Simulation summary

| compound | theory | remark | result |
|---|---|---|---|
| WSTe/MoSe2 vdW heterojunction | r²SCAN+rVV10 with HSE06 band edges | this method failed a lab check: barrier for holes | ΔEv (MoSe2 relative to WSTe) -0.921 eV |
| MoSi2N4/WTeSe vdW heterojunction | r²SCAN+rVV10 with HSE06 band edges | this method failed a lab check: barrier for holes | ΔEv (WTeSe relative to MoSi2N4) 0.609 eV |
| WTeS on MoS2 | r²SCAN+rVV10 with HSE06 band edges | this method failed a lab check: barrier for holes | ΔEv (MoS2 relative to WTeS) -0.206 eV |
| YOI/HfS2 vdW heterojunction | r²SCAN+rVV10 with HSE06 band edges | this method failed a lab check: barrier for holes | ΔEv (HfS2 relative to YOI) -0.0269 eV |